{"formula": "MnZn2Tl3F9", "sg": "P-3m1", "xc": "r2SCAN+U", "distance to the convex hull [meV per atom]": 0.0, "volumetric mass density [g cm⁻³]": 7.45, "energy of formation including the spin-orbit interaction [eV per atom]": -2.396}
{"formula": "Mo10K3O30", "sg": "C2/m", "xc": "r2SCANh", "formation energy [eV per atom]": -2.12}
{"formula": "Mo4GeC2Sb", "sg": "P-6m2", "case": "on the lattice of Nb4GeC2Sb", "xc": "HSE03", "calculated E_gap [eV]": 0.00}
{"formula": "Ti3Na2Cl8", "sg": "C2/m", "xc": "r2SCAN+U and HSE06", "ε_∞": 2.86, "ionic dielectric constant": 2.02, "refractive index n": 1.69, "optical anisotropy Δn": 0.126, "reflectivity below the band gap": 0.066, "electronic polarizability α_e [Å³ per formula unit]": 29.1}
{"formula": "PbHfO4", "sg": "I4_1/a", "xc": "rev-vdW-DF2", "formation energy [eV per atom]": -2.36}
{"formula": "Ru2Rh4InGa5", "sg": "I4/mmm", "xc": "HISS", "density of states N(E) averaged over approximately E_F ± 0.4 eV [states/eV per atom]": 0.164, "enthalpy of mixing ΔH_mix from the P4/mmm end members RuRh2Ga3 and RuRh2In3 [meV per atom]": 23.60}
{"formula": "Ca2SrSe3", "sg": "P-3m1", "case": "F substituting for Se (F_{Se}), 2d site at (1/3, 2/3, 0.82)", "xc": "r2SCAN+rVV10 with HSE06 band edges", "(+1/0) thermodynamic transition level above the valence band edge [eV]": 2.92, "(+1/0) thermodynamic transition level below the conduction band edge [eV]": 0.05}
{"formula": "PbRuTeO6", "sg": "P312", "case": "-2% biaxial strain in the (0001) plane", "xc": "HISS", "net spin moment [μB/atom]": 0.22}
{"formula": "FrPH4", "sg": "Cmcm", "xc": "r²SCAN", "formation energy [eV per atom]": -0.21}
{"formula": "AlAg4Y5", "sg": "P4/mmm", "xc": "r²SCAN", "C11 [GPa]": 103, "C12 [GPa]": 53.8, "C13 [GPa]": 55.7, "C33 [GPa]": 104, "C44 [GPa]": 38.1, "C66 [GPa]": 40.9}
{"formula": "In2Al3As3Bi2", "sg": "Imm2", "case": "in the unit cell of In2Al3As3Sb2", "xc": "r²SCAN", "lowest optical-branch frequency at the BZ center (negative for an imaginary mode) [cm-1]": 19.47}
{"formula": "C18H11BrCl2N2O", "sg": "P-1", "xc": "r2SCAN+rVV10", "per-atom electron population of the occupied C(2p) states": 2.6, "occupied C 2p band center relative to the valence band maximum [eV]": -5.74, "per-atom electron population of the occupied H(1s) states": 0.6, "occupied H 1s band center relative to the valence band maximum [eV]": -6.94, "per-atom electron population of the occupied O(2p) states": 3.9, "occupied O 2p band center relative to the valence band maximum [eV]": -6.19}